Compound	Symmetry	Case	Theory	Remark	Result
Zr2VMo	Fm-3m	-	r2SCAN	not the ground state	density of states within about 0.2 eV of the Fermi level 1.031 states/eV per atom; mean Fermi velocity 4.156 10⁵ m/s; spin polarisation near the Fermi level 11.05 %; largest spin moment on one atom 2.555 μB
SnSi3Ge4	R3m, #160	-	BLYP	-	density of states within about 0.2 eV of the Fermi level 0.052 states/eV per atom
TaAl2	P6222	at 10 GPa	PBEsol	-	density of states within about 0.2 eV of the Fermi level 0.662 states/eV per atom
Al3Mo2Cu	P4/mmm, #123	-	HSE06	-	density of states within about 0.2 eV of the Fermi level 0.362 states/eV per atom; shear modulus (Hill average) 60.16 GPa; Young's modulus (Hill average) 158.0 GPa; elastic constant C11 206.8 GPa; elastic constant C12 122.8 GPa; elastic constant C13 85.05 GPa
Zr2Pb	I4/mcm, #140	-	WC	-	density of states within about 0.2 eV of the Fermi level 0.556 states/eV per atom
Ti5Al	P-62m	-	OFR2	-	density of states within about 0.2 eV of the Fermi level 0.830 states/eV per atom
V4W	R-3m	at 12 GPa	HSE06	-	density of states within about 0.2 eV of the Fermi level 1.036 states/eV per atom
LaCu4Zn2	I4/mmm, #139	-	HSE06	-	density of states within about 0.2 eV of the Fermi level 0.371 states/eV per atom
PdCu	R-3m, #166	-	AM05	-	density of states within about 0.2 eV of the Fermi level 0.479 states/eV per atom; mean Fermi velocity 6.153 10⁵ m/s
Co2Pt2Ni3	C2/m	(100) surface, 12.0 Å film	HSE06	-	density of states within about 0.2 eV of the Fermi level 0.275 states/eV per atom; spin polarisation near the Fermi level -12.51 %
ZrSnTe4	P2/m	sheet, 2 layers	LDA	doubtful: the cells may differ in a second way, such as a distortion that only some of them made, so their differences needn't come from the stated change	density of states within about 0.2 eV of the Fermi level 0.370 states/eV per atom
VRu3	Pm-3m, #221	-	r2SCAN	-	density of states within about 0.2 eV of the Fermi level 1.111 states/eV per atom; mean Fermi velocity 4.623 10⁵ m/s; shear modulus (Hill average) 146.0 GPa; Young's modulus (Hill average) 376.7 GPa; elastic constant C11 427.2 GPa; elastic constant C12 235.7 GPa
PdPbI6	R-3m, #166	-	r2SCAN	doubtful: the k-mesh, or the interpolation on it, may be too coarse	density of states within about 0.2 eV of the Fermi level 0.411 states/eV per atom
AgInSn	P6_3mc, #186	-	LDA	-	density of states within about 0.2 eV of the Fermi level 0.434 states/eV per atom
TiV	P2_1/m, #11	-	WC	-	density of states within about 0.2 eV of the Fermi level 1.643 states/eV per atom; mean Fermi velocity 2.208 10⁵ m/s; Drude plasma energy (mean over directions) 4.638 eV; resistivity times mean free path, ρλ (mean over directions) 6.702 10⁻¹⁶ Ω m²
Al2Y	I4/mmm	on the lattice of Mg2Y	r2SCAN	-	density of states within about 0.2 eV of the Fermi level 0.835 states/eV per atom; mean Fermi velocity 5.099 10⁵ m/s
Co3Pb	Cmcm, #63	-	WC	-	density of states within about 0.2 eV of the Fermi level 0.909 states/eV per atom; spin polarisation near the Fermi level -37.80 %; largest spin moment on one atom 1.570 μB
Hf3ZrCN2	R3m, #160	+1.5% uniaxial deformation along [11-20]	v2-sregTM	-	density of states within about 0.2 eV of the Fermi level 0.430 states/eV per atom
Ta3Mn	P4/mmm, #123	-	LDA	-	density of states within about 0.2 eV of the Fermi level 0.913 states/eV per atom; mean Fermi velocity 4.847 10⁵ m/s
ScCd2	P6/mmm, #191	-	PBEsol	-	density of states within about 0.2 eV of the Fermi level 0.737 states/eV per atom; mean Fermi velocity 4.865 10⁵ m/s; shear modulus (Hill average) 38.90 GPa; Young's modulus (Hill average) 99.12 GPa; elastic constant C11 149.7 GPa; elastic constant C12 53.55 GPa
In2GaS	Cmcm, #63	-	PBEsol	-	density of states within about 0.2 eV of the Fermi level 0.380 states/eV per atom
Fe5Pt	Cmmm, #65	-	rVV10	-	density of states within about 0.2 eV of the Fermi level 0.812 states/eV per atom; spin polarisation near the Fermi level -19.44 %; largest spin moment on one atom 2.604 μB
Hf5C4N	R-3m, #166	-	r2SCAN	-	density of states within about 0.2 eV of the Fermi level 0.137 states/eV per atom; shear modulus (Hill average) 200.5 GPa; Young's modulus (Hill average) 474.7 GPa; elastic constant C11 520.7 GPa; elastic constant C12 114.8 GPa; elastic constant C13 118.6 GPa
TiNbV2N4	P3m1, #156	-	PBEsol	-	density of states within about 0.2 eV of the Fermi level 0.461 states/eV per atom; shear modulus (Hill average) 79.87 GPa; Young's modulus (Hill average) 217.8 GPa; elastic constant C11 349.8 GPa; elastic constant C12 290.2 GPa; elastic constant C13 123.2 GPa
Cr4Al3	I4/mmm, #139	under biaxial strain of +1.6% in the (001) plane	TASK	-	density of states within about 0.2 eV of the Fermi level 1.097 states/eV per atom; spin polarisation near the Fermi level 49.63 %; largest spin moment on one atom 2.661 μB
Fe7Co	I4/mmm, #139	-	PBEsol	-	density of states within about 0.2 eV of the Fermi level 0.867 states/eV per atom; spin polarisation near the Fermi level 33.79 %; shear modulus (Hill average) 100.1 GPa; Young's modulus (Hill average) 258.4 GPa; elastic constant C11 352.4 GPa; elastic constant C12 110.2 GPa
Ir2Ni	Cmcm, #63	-	LDA	-	density of states within about 0.2 eV of the Fermi level 1.182 states/eV per atom
(001) Ru2Si surface	C2/m, #12	10.8-Å-thick slab	PBEsol	-	density of states within about 0.2 eV of the Fermi level 0.738 states/eV per atom
YZr2N3	I4/mmm, #139	under biaxial strain of +1% in the (001) plane	HSE06	-	density of states within about 0.2 eV of the Fermi level 0.205 states/eV per atom; energy relative to the unstrained cell 4.035 meV/atom; mean in-plane stress, positive in tension 4.972 GPa
Ta2WVC4	Pmm2, #25	-	WC	-	density of states within about 0.2 eV of the Fermi level 0.774 states/eV per atom
Mn2SnGe	I4mm, #107	under biaxial strain of +1% in the (001) plane	r2SCAN-L	-	density of states within about 0.2 eV of the Fermi level 0.748 states/eV per atom; mean Fermi velocity 1.248 10⁵ m/s; energy relative to the unstrained cell 1.497 meV/atom; mean in-plane stress, positive in tension 2.262 GPa
Pd5CuP	P4/mmm, #123	-	optPBE-vdW	-	density of states within about 0.2 eV of the Fermi level 0.527 states/eV per atom